Calculated properties

Within BLYP, 211 MAX phase AlCTa₂ is found to have an E_f of -0.48 eV/atom.